Calculated properties

When monoclinic MgSb2F8 (C2/m, no. 12) is calculated with r2SCAN+rVV10 shifted to the HSE06 gap, the n(0) is 1.65, the high-frequency relative permittivity is 2.71, the refractive index n (λ = 589 nm) is 1.67, the Δn(λ → ∞) is 0.056, the Δn at 589 nm is 0.061 and the constringence is 36. When monoclinic RuCuBaF7 (Cc, no. 9) is calculated with r2SCAN shifted to the HSE06 gap, the n(0) is 1.75, the high-frequency relative permittivity is 3.05, the refractive index n (λ = 589 nm) is 1.87, the Δn(λ → ∞) is 0.123, the Δn at 589 nm is 0.262 and the photon energy at which the direct absorption coefficient reaches 1 μm⁻¹ is 2.65 eV. We ran r2SCAN+rVV10 shifted to the HSE06 gap on monoclinic VRbOBr4 (C2, no. 5) and found that its n(0) is 2.15, its high-frequency relative permittivity is 4.63, its refractive index n (λ = 589 nm) is 2.77, its Δn(λ → ∞) is 0.388, its Δn at 589 nm is 1.410 and its photon energy at which the direct absorption coefficient reaches 1 μm⁻¹ is 1.97 eV. When tetragonal Sr4GeTe5 (I4, no. 79) is calculated with r2SCAN+rVV10 shifted to the HSE06 gap, the n(0) is 2.62, the high-frequency relative permittivity is 6.85, the refractive index n (λ = 589 nm) is 2.92, the Δn(λ → ∞) is 0.101, the Δn at 589 nm is 0.145 and the photon energy at which the direct absorption coefficient reaches 1 μm⁻¹ is 2.91 eV. When C12H18O4 (Cc) is calculated with r2SCAN+rVV10 shifted to the HSE06 gap, the n(0) is 1.64, the high-frequency relative permittivity is 2.70, the refractive index n (λ = 589 nm) is 1.67, the Δn(λ → ∞) is 0.099, the Δn at 589 nm is 0.120 and the constringence is 35. We ran r2SCAN+rVV10 shifted to the HSE06 gap on orthorhombic SbOF3 (Imma, no. 74) and found that its n(0) is 1.62, its high-frequency relative permittivity is 2.61, its refractive index n (λ = 589 nm) is 1.63, its Δn(λ → ∞) is 0.091, its Δn at 589 nm is 0.093 and its constringence is 50. We ran r2SCAN shifted to the HSE06 gap on hexagonal Ba3BO3P (P63/mmc, no. 194) and found that its n(0) is 2.18, its high-frequency relative permittivity is 4.75, its refractive index n (λ = 589 nm) is 2.36, its Δn(λ → ∞) is 0.019, its Δn at 589 nm is 0.024 and its photon energy at which the direct absorption coefficient reaches 1 μm⁻¹ is 2.64 eV. When rhombohedral In3PtK3O8 (R-3m, no. 166) is calculated with r2SCAN shifted to the HSE06 gap, the n(0) is 1.93, the high-frequency relative permittivity is 3.74, the refractive index n (λ = 589 nm) is 1.98, the Δn(λ → ∞) is 0.145, the Δn at 589 nm is 0.165 and the constringence is 26. When monoclinic GaCuLaCaO5 (Cm, no. 8) is calculated with r2SCAN shifted to the HSE06 gap, the n(0) is 2.02, the high-frequency relative permittivity is 4.06, the refractive index n (λ = 589 nm) is 2.09, the Δn(λ → ∞) is 0.212, the Δn at 589 nm is 0.284 and the constringence is 16. We ran r2SCAN shifted to the HSE06 gap on IrSi3As2 (P1) and found that its n(0) is 3.89, its high-frequency relative permittivity is 15.1, its refractive index n (λ = 589 nm) is 4.46, its Δn(λ → ∞) is 0.221, its Δn at 589 nm is 0.088 and its photon energy at which the direct absorption coefficient reaches 1 μm⁻¹ is 1.58 eV. When C12H14I2N2O8 (P-1) is calculated with r2SCAN+rVV10 shifted to the HSE06 gap, the n(0) is 1.75, the high-frequency relative permittivity is 3.07, the refractive index n (λ = 589 nm) is 1.79, the Δn(λ → ∞) is 0.196, the Δn at 589 nm is 0.217 and the constringence is 27. When (NH4)2S2O8 (P21/c) is calculated with r2SCAN+rVV10 shifted to the HSE06 gap, the n(0) is 1.58, the high-frequency relative permittivity is 2.50, the refractive index n (λ = 589 nm) is 1.59, the Δn(λ → ∞) is 0.105, the Δn at 589 nm is 0.113 and the constringence is 73. In the lab, it shows a refractive index of 1.5016 (monoclinic, at 589 nm, anisotropic crystal).